r2SCAN gives PbCO2Cl (C2/m) (-1% equibiaxial strain in (010)) a longest center-to-vertex distance in the Pb coordination polyhedron of 2.712 angstrom and an out-of-plane strain ε⊥ for the (010) orientation of 0.631 %.
r2SCAN gives lead cadmium selenide (Pb3CdSe4) (C2/m) (-1.5% equibiaxial strain in (010)) a longest center-to-vertex distance in the Pb coordination polyhedron of 3.156 angstrom and an out-of-plane strain ε⊥ for the (010) orientation of 1.443 %.